Q: What does r2SCAN meta-GGA give for Sc6Fe2Te [Immm]?
A: The E_above_hull is 123 meV atom⁻¹, the cohesive energy E_c is 4.22 eV per atom, the total DOS at the Fermi energy is 0.80 per eV per atom, the bare electronic specific heat coefficient γ is 17.01 mJ/(mol K²), the crystallographic density D_x is 4.45 g/cc and the heat of formation with spin-orbit effects included is -0.242 eV per atom.

Task: estimate the r2SCAN meta-GGA result for Y2Ag3Sn [Fmmm, no. 69].
Answer: E_above_hull 76 meV atom⁻¹, cohesive energy E_c 3.77 eV per atom, total DOS at the Fermi energy 0.57 per eV per atom, bare electronic specific heat coefficient γ 7.98 mJ/(mol K²), crystallographic density D_x 7.49 g/cc and heat of formation with spin-orbit effects included -0.417 eV per atom

Measurements on SrRuO3 (Pnma) find a Sommerfeld coefficient of 33 mJ/(mol K²). Measurements on SrRuO3 (orthorhombic perovskite, Pnma) find a density of 6518 kg/m³.
Q: What does r2SCAN meta-GGA give for SrRuO3 [C2221]?
A: The E_above_hull is 27 meV atom⁻¹, the cohesive energy E_c is 5.35 eV per atom, the total DOS at the Fermi energy is 0.32 per eV per atom, the bare electronic specific heat coefficient γ is 3.80 mJ/(mol K²) and the crystallographic density D_x is 6.21 g/cc.

Q: What does r2SCAN meta-GGA give for Ce4PaO10 [I4/m, no. 87]?
A: The E_above_hull is 0.0 meV atom⁻¹, the cohesive energy E_c is 7.22 eV per atom, the total DOS at the Fermi energy is 0.72 per eV per atom, the bare electronic specific heat coefficient γ is 25.6 mJ/(mol K²), the crystallographic density D_x is 7.80 g/cc and the heat of formation with spin-orbit effects included is -3.853 eV per atom.

Q: What does r2SCAN meta-GGA give for ordered Hf0.5Ti0.5Al3 [P4/mmm, no. 123]?
A: The E_above_hull is 34 meV atom⁻¹, the cohesive energy E_c is 4.48 eV per atom, the total DOS at the Fermi energy is 0.47 per eV per atom, the bare electronic specific heat coefficient γ is 4.40 mJ/(mol K²), the crystallographic density D_x is 5.00 g/cc and the heat of formation with spin-orbit effects included is -0.405 eV per atom.

Task: estimate the r2SCAN+rVV10 result for BaNiSb [P213, no. 198].
Answer: E_above_hull 112 meV atom⁻¹, cohesive energy E_c 4.03 eV per atom, total DOS at the Fermi energy 0.47 per eV per atom, bare electronic specific heat coefficient γ 3.33 mJ/(mol K²), crystallographic density D_x 6.51 g/cc and heat of formation with spin-orbit effects included -0.715 eV per atom

Q: What does r2SCAN meta-GGA give for La2NiPtN [P4/mmm, no. 123]?
A: The E_above_hull is 112 meV atom⁻¹, the cohesive energy E_c is 5.62 eV per atom, the total DOS at the Fermi energy is 0.64 per eV per atom, the bare electronic specific heat coefficient γ is 7.50 mJ/(mol K²), the crystallographic density D_x is 9.20 g/cc and the heat of formation with spin-orbit effects included is -1.008 eV per atom.

Task: estimate the r2SCAN meta-GGA result for Ho2Au2Sn [P42/mnm, no. 136] (remark: 4f levels left out).
Answer: E_above_hull 39 meV atom⁻¹, total DOS at the Fermi energy 0.30 per eV per atom, bare electronic specific heat coefficient γ 3.60 mJ/(mol K²), crystallographic density D_x 12.27 g/cc and heat of formation with spin-orbit effects included -0.945 eV per atom